DFT results

Q: What does DFT (r2SCAN) give for ScSb5 [P21/m]?
A: The net magnetic moment per f.u. is 0.00 μB.

Q: What does DFT-PBEsol give for Nb2Cu [Fmmm]?
A: The net magnetic moment per f.u. is 0.00 μB.

Task: estimate the OFR2 result for GaNiPdRh [F-43m, No. 216].
Answer: net magnetic moment per f.u. 0.93 μB

Q: What does hybrid DFT (HSE06) give for BiGaO<sub>6</sub>Te [P-31c, No. 163]?
A: The net magnetic moment per f.u. is 0.00 μB.

Q: What does DFT-PBE give for O<sub>4</sub>TaV [Cmmm, No. 65] (remark: other calculations of this phase find no net moment)?
A: The net magnetic moment per f.u. is 1.98 μB.

Q: What does DFT (LDA) give for InMnNO [Pmc2<sub>1</sub>, No. 26] (remark: not the ground state)?
A: The net magnetic moment per f.u. is 4.82 μB.

Q: What does vdW-DF-C09 give for Heusler Co<sub>2</sub>SnZr (remark: doubtful: the smearing may have much effect on the result)?
A: The net magnetic moment per f.u. is 1.78 μB.

Task: estimate the DFT (r2SCAN) result for Sr2SbAs [P31m].
Answer: net magnetic moment per f.u. 0.00 μB

Task: estimate the DFT (r2SCAN) result for AlCo<sub>3</sub>Si<sub>4</sub> [R-3m, No. 166].
Answer: net magnetic moment per f.u. 0.00 μB

Q: What does DFT (r2SCAN) give for Na2Lu4Si8PN17 [Cm]?
A: The net magnetic moment per f.u. is 0.00 μB.

Q: What does r2SCAN+rVV10 give for ThCu2Sb2 [P-3m1]?
A: The net magnetic moment per f.u. is 0.00 μB.

Q: What does r2SCAN+U give for F<sub>6</sub>FeNi [P-1, No. 2]?
A: The net magnetic moment per f.u. is 0.00 μB.

Q: What does r2SCAN+rVV10 give for ClK?
A: The net magnetic moment per f.u. is 0.00 μB.

Task: estimate the DFT (LDA) result for MnNiSn<sub>4</sub> [P4/mmm, No. 123] (remark: not the ground state).
Answer: net magnetic moment per f.u. 3.26 μB

Task: estimate the DFT-PBEsol result for HgMgNaNd [F-43m, No. 216] (remark: not the ground state).
Answer: net magnetic moment per f.u. 4.12 μB

Q: What does DFT (r2SCAN) give for LaAs2 [C2/m]?
A: The net magnetic moment per f.u. is 0.00 μB.

Q: What does DFT (r2SCAN) give for Rh<sub>3</sub>SbY [I4mm, No. 107]?
A: The net magnetic moment per f.u. is 0.00 μB.

Q: What does r2SCAN+U+rVV10 give for NiO<sub>6</sub>V<sub>2</sub> [C2/c, No. 15]?
A: The net magnetic moment per f.u. is 2.00 μB.

Q: What does vdW-DF-C09 give for F<sub>6</sub>FeGe<sub>2</sub> [P-1, No. 2] (remark: another spin order may be lower)?
A: The net magnetic moment per f.u. is 4.00 μB.

Task: estimate the DFT (r2SCAN) result for AsHgRb [Cmcm, No. 63].
Answer: net magnetic moment per f.u. 0.00 μB

Task: estimate the DFT (r2SCAN) result for CoRh<sub>3</sub> [P-6m2, No. 187].
Answer: net magnetic moment per f.u. 0.00 μB

Q: What does DFT (r2SCAN) give for O<sub>9</sub>S<sub>2</sub>Zn<sub>3</sub> [P2<sub>1</sub>/m, No. 11]?
A: The net magnetic moment per f.u. is 0.00 μB.

Q: What does r2SCAN+D4 give for BrGaTe [Pnma, No. 62]?
A: The net magnetic moment per f.u. is 0.00 μB.

Task: estimate the DFT (r2SCAN) result for SrCa2RhO5 [Immm].
Answer: net magnetic moment per f.u. 0.00 μB